DFT results

Q: What does r2SCAN give for Sc4Mg3Ru (#123)?
A: The compression modulus is 62 GPa.

Task: estimate the r2SCAN+rVV10 result for K3SnGe2Br9 (#164).
Answer: average partial charge on potassium by Bader partitioning 0.91 e, average partial charge on tin by Bader partitioning 1.20 e, average partial charge on germanium by Bader partitioning 0.99 e and average partial charge on bromine by Bader partitioning -0.65 e

Q: What does r2SCAN give for Sr3In8Ga3 (Immm)?
A: The wavelength of the dip in reflectivity is 650 nm and the reflectivity at the dip is 62 %.

Q: What does MACE-MPA-0 (machine-learned potential) give for Sr3Cd2O5 (Immm)?
A: The compression modulus is 78 GPa.

Task: estimate the r2SCAN with HSE06 band edges result for an oxygen self-interstitial (O_i) in magnesite (MgCO3) (in the growth regime where the defect forms most readily) (remark: further charges may be stable).
Answer: formation energy (EF = Eg/2) 4.18 eV

Q: What does r2SCAN give for half-Heusler ZrNiGe (#216)?
A: The elastic constant C11 is 269 GPa, the elastic constant C12 is 90.1 GPa and the elastic constant C44 is 87.4 GPa.

Q: What does r2SCAN give for Y4GaTeS2 (P2/m)?
A: The imaginary part of the dielectric constant due to interband transitions at 3 eV is 6.2 and the imaginary part of the dielectric constant due to interband transitions at 5 eV is 6.2.

Q: What does r2SCAN give for CoB (#63) (remark: the magnetic order is undecided)?
A: The maximum local magnetic moment is 0.24 μ_B, the Js is 0.00 T, the unsigned degree of spin polarisation at EF is 0.00 % and the magnetic energy difference ΔE = E_other − EFM (lowest-energy other order) is -0.3 meV per magnetic atom.

Task: estimate the r2SCAN+rVV10 result for C7H7ClN4 (#14).
Answer: electron m* at 5° relative to [10−1] 4.9 m0, electron m* at 13° relative to [101] 10 m0 and electron effective mass me* along the b direction 11 m0

Q: What does r2SCAN+rVV10 give for a-Si0.61Ga0.39O1.805 (remark: a learned potential made the glass; the cells have voids)?
A: The harmonic cV at 500 K is 0.779 J g⁻¹ K⁻¹ and the harmonic cV at 600 K is 0.823 J g⁻¹ K⁻¹.

Task: estimate the r2SCAN result for LaCu4Ga8 (I4/mmm).
Answer: worst-axis resistivity scaling figure of merit ρ0 × λ 15.1 ×10⁻¹⁶ Ω m²

Q: What does r2SCAN give for a substitutionally disordered alloy of Nb2.25Ti0.75Se4 (#176)?
A: The mean absolute spin magnetic moment within Nb atomic spheres is 0.09 μ_B and the mean absolute spin magnetic moment within Ti atomic spheres is 0.55 μ_B.

Task: estimate the r2SCAN result for Ag2Au7In2 (#71).
Answer: compression modulus 117 GPa

Task: estimate the r2SCAN result for Ni3CuAl2 (#65).
Answer: modulus of the aluminum nuclear quadrupole coupling e²Qq/h 1.50 MHz and highest-frequency Al NQR line 0.401 MHz

Task: estimate the r2SCAN result for Y3RuSi2 (#62).
Answer: orbital-resolved DOS at EF for Y 4d (eV⁻¹ per Y atom) 0.53, orbital-resolved DOS at EF for Ru 4d (eV⁻¹ per Ru atom) 0.56 and orbital-resolved DOS at EF for Si 3p (eV⁻¹ per Si atom) 0.32

Q: What does r2SCAN give for TiPd6Tl (#123)?
A: The C_abs/V of a small sphere in water (400–700 nm) is 9.8 μm²/μm³ and the C_abs/V of a small sphere in water (700–1350 nm) is 2.9 μm²/μm³.

Task: estimate the PET-OMat-S (machine-learned potential) result for Zr2Ti2B3 (#12) (remark: without LO-TO splitting).
Answer: ω_max(Γ) 562 cm^-1

Q: What does r2SCAN shifted to the HSE06 gap + SOC give for Tl3Ca2Cl7 (Cmmm)?
A: The refractive index na at 589 nm is 1.93, the n (E ∥ b, λ = 589 nm) is 1.94 and the refractive index along the c axis at 589 nm is 1.97.

Q: What does r2SCAN give for Na2Cd3GeTe3Se3 (#1)?
A: The shear modulus is 12 GPa and the Young's modulus is 32 GPa.

Task: estimate the r2SCAN+rVV10 result for C28H24Cd2N6O12 (#2).
Answer: hull distance 274 meV per atom, E_coh 4.99 eV atom⁻¹ and mass density 2.08 g cm⁻³

Q: What does r2SCAN+D3(BJ) give for ordered Ta0.5Nb1.5Se (#99) (-3% (001) biaxial strain)?
A: The lowest zone-center optical phonon frequency (negative if imaginary) is 55.40 cm^-1.

Task: estimate the HSE06 result for TaAgGa (#129).
Answer: average DOS within approximately ±0.2 eV of the Fermi level 0.359 states/eV per atom

Q: What does r2SCAN give for KB3N2H12 (#63)?
A: The average partial charge on potassium by Bader partitioning is 0.86 e, the average partial charge on boron by Bader partitioning is 1.98 e, the average partial charge on nitrogen by Bader partitioning is -1.56 e and the average partial charge on hydrogen by Bader partitioning is -0.31 e.

Q: What does r2SCAN shifted to the HSE06 gap give for Tl2Rh2SnS6 (#162)?
A: The calculated onset energy in excess of the band gap Eg is 0.94 eV, the direct absorption onset at α = 10 μm⁻¹ is 2.34 eV, the direct optical absorption coefficient α at λ = 589 nm is 3.2 per μm and the maximum theoretical PV efficiency for a 0.5-micrometer-thick absorber (direct absorption only) is 14.4 %.